DFT results

With HSE06 hybrid DFT, we obtain for MnPtO4 (I41md) a theoretical minimum vertical band gap of 1.632 eV and a maximum local spin moment of 2.680 μ_B.